Formula  Space group  Theory  Result
orthorhombic I  -  HSE06 hybrid DFT  volume of the unit cell 388.5 Å³; number of atoms in the cell 8
SrCaGa2H2F8  I4/mmm  GGA-PBEsol  volume of the unit cell 371.4 Å³; number of formula units Z 2